Calculations on C3H10HgI3N (space group P21/c) with r²SCAN+rVV10 yield an electron DOS effective mass of 0.62 m_0, a conduction band effective density of states N<sub>c</sub> at 300 K of 1.2e+19 per cm³, an energy separation to the next conduction band of 0.07 eV, a hole effective mass m<sub>p</sub>* of 5.2 m_0, a valence band DOS mass of 6.6 m_0 and a N<sub>v</sub> at 300 K of 4.3e+20 per cm³.

With r²SCAN+rVV10, we obtain for elpasolite Cs<sub>2</sub>NaLuCl<sub>6</sub> an electron DOS effective mass of 3.2 m_0, a conduction band effective density of states N<sub>c</sub> at 300 K of 1.5e+20 per cm³, an energy separation to the next conduction band of 0.00 eV, a hole effective mass m<sub>p</sub>* of 2.4 m_0, a valence band DOS mass of 8.8 m_0 and a N<sub>v</sub> at 300 K of 6.6e+20 per cm³.

With DFT (r2SCAN), we obtain for FeTeS (space group Pmn2<sub>1</sub>, no. 31) an electron DOS effective mass of 0.89 m_0, a conduction band effective density of states N<sub>c</sub> at 300 K of 2.1e+19 per cm³, an energy separation to the next conduction band of 0.36 eV, a hole effective mass m<sub>p</sub>* of 0.81 m_0, a valence band DOS mass of 1.2 m_0 and a N<sub>v</sub> at 300 K of 3.5e+19 per cm³.

Calculations on TbInSnCl<sub>6</sub> (terbium indium tin chloride) (space group P312, no. 149) with r²SCAN+rVV10 yield an electron DOS effective mass of 3.1 m_0, a conduction band effective density of states N<sub>c</sub> at 300 K of 1.4e+20 per cm³, an energy separation to the next conduction band of 0.09 eV, a hole effective mass m<sub>p</sub>* of 1.5 m_0, a valence band DOS mass of 1.7 m_0 and a N<sub>v</sub> at 300 K of 5.7e+19 per cm³.

With r²SCAN+rVV10, we obtain for AgVICl<sub>6</sub> (space group P1, no. 1) an electron DOS effective mass of 5.6 m_0, a conduction band effective density of states N<sub>c</sub> at 300 K of 3.3e+20 per cm³, an energy distance to the next-lowest conduction band with the same spin orientation of 0.29 eV, a ΔE from CBM to opposite-spin CBM of 0.73 eV, a hole effective mass m<sub>p</sub>* of 4.1 m_0 and a valence band DOS mass of 3.4 m_0.

Calculations on Rb<sub>2</sub>CdHf<sub>3</sub>O<sub>8</sub> (rubidium cadmium hafnium oxide) (space group R3m, no. 160) with DFT (r2SCAN) yield an electron DOS effective mass of 0.47 m_0, a conduction band effective density of states N<sub>c</sub> at 300 K of 8.2e+18 per cm³, an energy separation to the next conduction band of 0.73 eV, a hole effective mass m<sub>p</sub>* of 1.8 m_0, a valence band DOS mass of 4.4 m_0 and a N<sub>v</sub> at 300 K of 2.3e+20 per cm³.

With DFT (r2SCAN), we obtain for NaCaBeF<sub>5</sub> (sodium calcium beryllium fluoride) (space group C2/c, no. 15) an electron DOS effective mass of 0.62 m_0, a conduction band effective density of states N<sub>c</sub> at 300 K of 1.2e+19 per cm³, an energy separation to the next conduction band of 2.14 eV, a hole effective mass m<sub>p</sub>* of 14 m_0, a valence band DOS mass of 12 m_0 and a N<sub>v</sub> at 300 K of 1e+21 per cm³.

With DFT (r2SCAN), we obtain for Na<sub>2</sub>Nb<sub>4</sub>O<sub>11</sub> (sodium niobium oxide) (space group R-3c, no. 167) an electron DOS effective mass of 6.5 m_0, a conduction band effective density of states N<sub>c</sub> at 300 K of 4.1e+20 per cm³, an energy separation to the next conduction band of 0.00 eV, a hole effective mass m<sub>p</sub>* of 2.7 m_0, a valence band DOS mass of 4.5 m_0 and a N<sub>v</sub> at 300 K of 2.4e+20 per cm³.

Calculations on Rb<sub>2</sub>TlHoF<sub>6</sub> (rubidium thallium holmium fluoride) (space group I4/m, no. 87) with DFT (r2SCAN) yield an electron DOS effective mass of 2.5 m_0, a conduction band effective density of states N<sub>c</sub> at 300 K of 9.6e+19 per cm³, an energy separation to the next conduction band of 0.74 eV, a hole effective mass m<sub>p</sub>* of 1.6 m_0, a valence band DOS mass of 3.7 m_0 and a N<sub>v</sub> at 300 K of 1.8e+20 per cm³.

With DFT (r2SCAN), we obtain for RbK2GdTa2O8 (space group P-3m1) an electron DOS effective mass of 0.37 m_0, a conduction band effective density of states N<sub>c</sub> at 300 K of 5.6e+18 per cm³, an energy distance to the next-lowest conduction band with the same spin orientation of 0.17 eV, a ΔE from CBM to opposite-spin CBM of 0.05 eV, a hole effective mass m<sub>p</sub>* of 6.5 m_0 and a valence band DOS mass of 13 m_0.

Calculations on NaMn3(HPO4)2(PO4) (space group C2/c) with r²SCAN+U yield an electron DOS effective mass of 0.49 m_0, a conduction band effective density of states N<sub>c</sub> at 300 K of 8.7e+18 per cm³, an energy distance to the next-lowest conduction band with the same spin orientation of 0.61 eV, a hole effective mass m<sub>p</sub>* of 3.9 m_0, a valence band DOS mass of 5.3 m_0 and a N<sub>v</sub> at 300 K of 3.1e+20 per cm³.

With r²SCAN+rVV10, we obtain for (N<sub>2</sub>H<sub>6</sub>)(H<sub>2</sub>PO<sub>4</sub>)<sub>2</sub> (space group P2<sub>1</sub>/c, no. 14) an electron DOS effective mass of 0.74 m_0, a conduction band effective density of states N<sub>c</sub> at 300 K of 1.6e+19 per cm³, an energy separation to the next conduction band of 0.73 eV, a hole effective mass m<sub>p</sub>* of 15 m_0, a valence band DOS mass of 18 m_0 and a N<sub>v</sub> at 300 K of 2e+21 per cm³.

With DFT (r2SCAN), we obtain for Ba<sub>2</sub>Nb<sub>2</sub>O<sub>7</sub> (barium niobium oxide) (space group Cmc2<sub>1</sub>, no. 36) an electron DOS effective mass of 1.8 m_0, a conduction band effective density of states N<sub>c</sub> at 300 K of 6e+19 per cm³, an energy separation to the next conduction band of 0.06 eV, a hole effective mass m<sub>p</sub>* of 3.4 m_0, a valence band DOS mass of 10 m_0 and a N<sub>v</sub> at 300 K of 8.2e+20 per cm³.

Calculations on Ba<sub>2</sub>V<sub>2</sub>F<sub>11</sub> (barium vanadium fluoride) (space group P3<sub>2</sub>, no. 145) with r²SCAN+U yield an electron DOS effective mass of 22 m_0, a conduction band effective density of states N<sub>c</sub> at 300 K of 2.5e+21 per cm³, an energy distance to the next-lowest conduction band with the same spin orientation of 0.00 eV, a ΔE from CBM to opposite-spin CBM of 0.90 eV, a valence band DOS mass of 15 m_0 and a N<sub>v</sub> at 300 K of 1.5e+21 per cm³.

With DFT (r2SCAN), we obtain for Na<sub>4</sub>Sc<sub>3</sub>VSe<sub>8</sub> (sodium scandium vanadium selenide) (space group R-3m, no. 166) an electron DOS effective mass of 3.5 m_0, a conduction band effective density of states N<sub>c</sub> at 300 K of 1.7e+20 per cm³, an energy distance to the next-lowest conduction band with the same spin orientation of 0.93 eV, a hole effective mass m<sub>p</sub>* of 1.1 m_0, a valence band DOS mass of 2.9 m_0 and a N<sub>v</sub> at 300 K of 1.2e+20 per cm³.

Calculations on SrCaMgSbP (space group Cmc21) with r²SCAN+rVV10 yield an electron DOS effective mass of 0.51 m_0, a conduction band effective density of states N<sub>c</sub> at 300 K of 9.1e+18 per cm³, an energy separation to the next conduction band of 0.81 eV, a hole effective mass m<sub>p</sub>* of 0.62 m_0, a valence band DOS mass of 0.96 m_0 and a N<sub>v</sub> at 300 K of 2.3e+19 per cm³.